Calculated properties

When AgAl in #198 is calculated with r2SCAN, the N(E) within ~0.2 eV of EF is 0.203 states/eV per atom.
We ran rVV10 on HfTaSe2Te2 in #10 and found that its N(E) within ~0.2 eV of EF is 0.489 states/eV per atom, its GH is 21.83 GPa, its E_VRH is 54.06 GPa and its Voigt-Reuss-Hill Poisson ratio ν_VRH is 0.238.
When TiNiSb in #129 is calculated with r2SCAN, the N(E) within ~0.2 eV of EF is 0.603 states/eV per atom.
When HfZrCo2Ni2Zn2 in #115 is calculated with PBEsol+SOC, the N(E) within ~0.2 eV of EF is 0.761 states/eV per atom.